Calculated properties

According to r²SCAN, cubic Al16Zn13 (I-43m, No. 217) has an energy above the convex hull of 96 meV/atom, an atomisation energy per atom of 2.55 eV/atom, a total density of states (TDOS) at EF of 0.29 per eV per atom, a band value of the electronic specific heat coefficient of 19.7 mJ/(mol K²) and a density of 4.62 g/cm³. According to PBEsol+DMFT, V4Se3S5 (Cm) has a Sommerfeld coefficient γ of 38.86 mJ/(mol K²). According to PBEsol+DMFT, a thin film exposing the (100) face of CoIr3 (about 8 Å thick, with Ni for the outermost Co) has a Sommerfeld coefficient γ of 21.572 mJ/(mol K²). According to r²SCAN, La2IrCuGe4 (Amm2) has an energy above the convex hull of 1 meV/atom, an atomisation energy per atom of 5.09 eV/atom, a total density of states (TDOS) at EF of 0.33 per eV per atom, a band value of the electronic specific heat coefficient of 6.24 mJ/(mol K²), a density of 8.33 g/cm³ and a spin-orbit-corrected formation energy per atom of -0.787 eV/atom. At the r²SCAN level, trigonal AmCu3S3 (P-31m, No. 162) shows an energy above the convex hull of 0.0 meV/atom, an atomisation energy per atom of 4.15 eV/atom, a total density of states (TDOS) at EF of 0.51 per eV per atom, a band value of the electronic specific heat coefficient of 8.47 mJ/(mol K²), a density of 6.97 g/cm³ and a spin-orbit-corrected formation energy per atom of -0.901 eV/atom. Experimentally, Li2SO4·H2O (P21) has a heat capacity of 36.11 cal/(mol K) for Li2SO4(H2O) (298 K). At the r²SCAN level, monoclinic Li2SO4·H2O (P21, No. 4) shows a Cv (T = 50 K) of 26 J/(mol K), a Cv (T = 100 K) of 59 J/(mol K), a Cv (T = 200 K) of 111 J/(mol K), a Cv (T = 298 K) of 146 J/(mol K), a Cv (T = 600 K) of 198 J/(mol K) and a Cv (T = 1000 K) of 220 J/(mol K). According to r²SCAN, La2PdCu5 (Cmcm) has an energy above the convex hull of 46 meV/atom, an atomisation energy per atom of 4.20 eV/atom, a total density of states (TDOS) at EF of 0.52 per eV per atom, a band value of the electronic specific heat coefficient of 9.76 mJ/(mol K²) and a density of 7.90 g/cm³. At the PBEsol+DMFT level, orthorhombic NiMnHf2 (Immm, No. 71) shows a Sommerfeld coefficient γ of 10.700 mJ/(mol K²). At the PET-OMat, harmonic, at constant volume, on a structure that the potential relaxed and DFT didn't level, MgNi2Bi (Cmcm) shows a harmonic vibrational heat capacity at T = 298 K using a machine-learning force field (MLFF) of 94.4 J/(mol K). Experimentally, Mn3P (I-4) has a density of 6.7 g/cm³. At the r²SCAN level, tetragonal Mn3P (I-4, No. 82) shows an energy above the convex hull of 24 meV/atom, an atomisation energy per atom of 3.66 eV/atom, a total density of states (TDOS) at EF of 0.60 per eV per atom, a band value of the electronic specific heat coefficient of 5.72 mJ/(mol K²) and a density of 6.20 g/cm³. When Ba (bcc, Im-3m) is measured, the standard entropy is 62.8 J/(mol K) (298 K). At the GGA-PBEsol level, hcp Ba shows an entropy at 298.15 K of 62.44 J/(mol K). According to r2SCAN+rVV10, triclinic LiC5H3O4N2·H2O (P1, No. 1) has a vibrational entropy at 50 K of 18 J/(mol K), a vibrational entropy at 100 K of 58 J/(mol K), a vibrational entropy at 200 K of 135 J/(mol K), a vibrational entropy at 298 K of 203 J/(mol K), a vibrational entropy at 600 K of 380 J/(mol K) and a vibrational entropy at 1000 K of 553 J/(mol K). At the PBEsol+DMFT level, Ti4InN2S (P-6m2) (-1.2% biaxial strain in the (11-20) plane) shows a Sommerfeld coefficient γ of 11.696 mJ/(mol K²). According to r²SCAN, orthorhombic Ni4Sc3Si4 (Immm, No. 71) has a vibrational entropy at 50 K of 10 J/(mol K), a vibrational entropy at 100 K of 58 J/(mol K), a vibrational entropy at 200 K of 174 J/(mol K), a vibrational entropy at 298 K of 264 J/(mol K), a vibrational entropy at 600 K of 442 J/(mol K) and a vibrational entropy at 1000 K of 580 J/(mol K). At the r²SCAN level, tetragonal Zn2Pt3 (P4/mmm, No. 123) shows an energy above the convex hull of 22 meV/atom, an atomisation energy per atom of 4.50 eV/atom, a total density of states (TDOS) at EF of 0.39 per eV per atom, a band value of the electronic specific heat coefficient of 4.65 mJ/(mol K²), a density of 16.54 g/cm³ and a spin-orbit-corrected formation energy per atom of -0.477 eV/atom. At the r²SCAN level, cubic PbZnCa2 (Fm-3m, No. 225) shows an energy above the convex hull of 57 meV/atom, an atomisation energy per atom of 2.63 eV/atom, a total density of states (TDOS) at EF of 0.12 per eV per atom, a band value of the electronic specific heat coefficient of 1.16 mJ/(mol K²), a density of 5.38 g/cm³ and a spin-orbit-corrected formation energy per atom of -0.533 eV/atom.